Calculated properties

tetragonal VCr3Pt12 (P4/mmm, no. 123) by DFT (r2SCAN) → total magnetic moment 10.18 μB/formula unit
tetragonal PdCo2Ni (P4/mmm, no. 123) by DFT (PBEsol) (remark: doubtful) → total magnetic moment 4.40 μB per formula unit
tetragonal Ca3PbO4 (I4/mmm, no. 139) by hybrid DFT (HSE06) → total spin moment 0.00 μB/formula unit
BaZn4O5 (P21) by DFT (r2SCAN) → net magnetic moment per formula unit 0.00 μB
monoclinic LaMoO4 (C2/c, no. 15) by DFT (r2SCAN) → magnetic moment per formula unit 0.00 μB
Y2Zn2Se5 (Cm) by r2SCAN+rVV10 → total spin moment 0.00 μB per formula unit
orthorhombic MgMn3CoNi3 (Pmmm, no. 47) by DFT (r2SCAN) → total magnetic moment 14.01 μB/formula unit
triclinic Hg2SCN (P-1, no. 2) by optB88-vdW → total spin moment 0.00 μB/formula unit
tetragonal Sr6In4Pb (P4/mmm, no. 123) by DFT (r2SCAN) → net moment 0.00 μB/formula unit
monoclinic HfRuTe4 (P21/m, no. 11) by r2SCAN+rVV10 → total magnetic moment per formula unit 0.00 μB
monoclinic InGa3Se4 (Pm, no. 6) by DFT (r2SCAN) → total magnetic moment per formula unit 0.00 μB
tetragonal GdSn3 (P4/mmm, no. 123) by PBEsol+U → total spin moment per formula unit 0.00 μB
orthorhombic RuPd5Pt3 (Imm2, no. 44) by vdW-DF2 (remark: doubtful; another spin order may be lower) → net magnetic moment 4.70 μB per formula unit
monoclinic RbFeSi3O8 (C2, no. 5) by PBE+U → net moment per formula unit 0.00 μB
Sc6FeSb2 (P-62m) by DFT (PBEsol) → magnetic moment per formula unit 0.00 μB
trigonal Hf5C4Cl2 (P-3m1, no. 164) by DFT (r2SCAN) → total spin moment per formula unit 0.00 μB
orthorhombic barium orthoplumbate (Ba2PbO4) (Pbam, no. 55) by DFT (PBEsol) → net moment 0.00 μB/formula unit
CoRhIr2 (C2/m) by DFT (r2SCAN) → magnetic moment 0.00 μB per formula unit
cubic Ni4GaSi7 (P-43m, no. 215) by DFT (LDA) → net moment 0.00 μB per formula unit
hexagonal ReRuB4 (P-6m2, no. 187) by DFT (r2SCAN) → net moment per formula unit 0.00 μB
tetragonal LaMn2Si2 (I4/mmm, no. 139) by hybrid DFT (HSE06) (remark: other calculations of this phase find no net moment) → magnetic moment 8.23 μB/formula unit
monoclinic Bi16MoSb15Te48 (Cm, no. 8) by r2SCAN+rVV10 (remark: the magnetic order is undecided) → total spin moment 3.00 μB/formula unit
monoclinic LiGaAs2O7 (C2, no. 5) by hybrid DFT (HSE06) → net moment 0.00 μB/formula unit
hexagonal CsVBr3 (P63/mmc, no. 194) by HSE06+D3(BJ) (remark: not the ground state) → total spin moment 3.0 μB per formula unit
orthorhombic BaTi4Cu2 (Cmmm, no. 65) by DFT (r2SCAN) (remark: the magnetic order is undecided) → net magnetic moment per formula unit 0.22 μB
hexagonal GdMgCu (P-62m, no. 189) by DFT (r2SCAN) → net moment 8.0 μB per formula unit
hexagonal ZrRhGe (P-62m, no. 189) by DFT (r2SCAN) → net magnetic moment 0.00 μB/formula unit
orthorhombic Na2YbMgS3 (Pnma, no. 62) by DFT (r2SCAN) → total magnetic moment 0.00 μB/formula unit
cubic Ir3In8 (Pm-3m, no. 221) by DFT (PBE) → total spin moment 0.00 μB/formula unit
Ni3Sc2O6 (C2/m) by r2SCAN+U → net magnetic moment per formula unit 0.00 μB
monoclinic NaTaB2O6 (P21, no. 4) by hybrid DFT (HSE06) → magnetic moment 0.00 μB per formula unit
tetragonal Pb12Ti11MoO35F (P4mm, no. 99) by DFT (r2SCAN) → net moment 0.00 μB/formula unit